MN15 run on tetragonal ordered KTa₀.₅Nb₀.₅O₃ (space group I4mm, no. 107) (remark: doubtful: it includes the strain energy of another functional's geometry) finished: energy of mixing from KNbO3 and KTaO3 in the P4mm structure = 1.990 meV/atom